Computed values

L12 VPd3, +4.5% axial strain in the [001] direction / PBEsol+DMFT (remark: doubtful: differences from other cells or methods may come from unequal k-meshes, smearings or other settings) / γel: 72.40 mJ/(mol K²)